DFT results

Crystal & Symmetry & Theory & Result \\
\hline
cubic Al$_2$RuZr & F$\bar{4}$3m, no. 216 & PBEsol & conventional cell volume 250.9 Å³; number of atoms in the cell 16 \\
orthorhombic dysprosium(III) sulfide & Pnma, no. 62 & r2SCAN & conventional cell volume (Z = 4) 429.0 Å³ \\
Zn3STe2 & Cm & Stillinger-Weber (force field) & conventional cell volume (24 atoms) 610.8 Å³ \\
cubic V$_2$FeO$_4$ & Fd$\bar{3}$m, no. 227 & PBE & conventional cell volume 594.7 Å³; number of formula units Z 8 \\
monoclinic Pb$_2$LiNaS$_3$ & Cm, no. 8 & PET-MAD-S 1.6 (machine-learned potential) & conventional cell volume (Z = 2) 368.0 Å³ \\
Hf4Si2CO & P-3m1 & HSE06 & conventional cell volume 120.0 Å³; number of formula units Z 1 \\
hexagonal Ga$_6$Rh$_9$La$_2$ & P6/mmm, no. 191 & r2SCAN & conventional cell volume (17 atoms) 313.5 Å³ \\
tetragonal WMoV$_2$O$_{10}$ & P$\bar{4}$, no. 81 & PBEsol & conventional cell volume (14 atoms) 192.3 Å³; volume per atom 13.73 Å³ \\